According to r2SCAN+rVV10, C6H18Cl4N2Pt (P21/c) has a dE_g/dP of -32.5 meV/GPa, a calculated band-gap deformation potential dE_g/d ln V of 0.41 eV, a calculated a_V (lowest direct gap) of 0.20 eV and a bulk modulus under hydrostatic loading of 12.5 GPa. According to r2SCAN+U, Sr2V3O8 (C2/m) has a dE_g/dP of -15.7 meV/GPa, a calculated band-gap deformation potential dE_g/d ln V of 1.86 eV, a calculated a_V (lowest direct gap) of 2.55 eV, a logarithmic volume derivative of the magnetic moment of 0.34 and a bulk modulus under hydrostatic loading of 118 GPa. At the r2SCAN+rVV10 level, C5H10Cl3MoO2 (P-1) shows a dE_g/dP of -15.4 meV/GPa, a calculated band-gap deformation potential dE_g/d ln V of 0.18 eV, a calculated a_V (lowest direct gap) of 0.58 eV, a logarithmic volume derivative of the magnetic moment of 0.03 and a bulk modulus under hydrostatic loading of 11.4 GPa. According to r2SCAN, K2RuN3O5Cl3 (P21/m) has a dE_g/dP of -32.8 meV/GPa, a calculated band-gap deformation potential dE_g/d ln V of 0.47 eV, a calculated a_V (lowest direct gap) of 0.40 eV and a bulk modulus under hydrostatic loading of 14.4 GPa.